Simulation summary

crystal & space group & system & method & result \\
\hline
hexagonal VSi$_{2}$ & - & +1% isotropic strain within the (11$\bar{2}$0) plane & r2SCAN & density of states within about 0.2 eV of the Fermi energy 0.560 states/eV per atom; strain energy E$_{s}$ 3.804 meV per atom; average in-plane normal stress (+ tensile, − compressive) 4.702 GPa \\
Hf$_{2}$CSb & R$\bar{3}$m, rhombohedral & - & r2SCAN & density of states within about 0.2 eV of the Fermi energy 0.463 states/eV per atom; ⟨v$_{F}$⟩ 5.591 10⁵ m/s; intraband plasma frequency ω$_{p}$ (isotropic average) 5.060 eV; ab-plane unscreened plasma frequency 5.843 eV; c-axis Drude plasma frequency 2.923 eV; direction-averaged resistivity scaling figure of merit (ρ$_{0λ}$) 12.32 10⁻¹⁶ Ω m² \\